Simulation summary

Formula	Symmetry	Theory	Remark	Magnetic moment [μB/formula unit]
Mn1 Pt1 S1 Te1	R3m	vdW-DF-cx	another spin order may be lower	3.19